{"compound": "Mg3BN3", "space_group": "P63/mmc", "system": "+1.5% biaxial strain in the (0001) plane", "method": "r2SCANh", "theoretical minimum direct band gap [eV]": 2.332, "strain energy [meV per atom]": 3.799, "average in-plane normal stress (+ tensile, − compressive) [GPa]": 3.206}
{"compound": "Pt5GeSi3", "space_group": "Amm2", "method": "r2SCAN meta-GGA", "D_calc [g/cm3]": 13.36, "mean nearest-neighbour distance [Å]": 2.379, "unit-cell edge length a [Å]": 3.579, "b [Å]": 12.92, "cell parameter along the c axis [Å]": 6.084, "average of the 12 shortest interatomic distances from the Ge site [Å]": 2.780}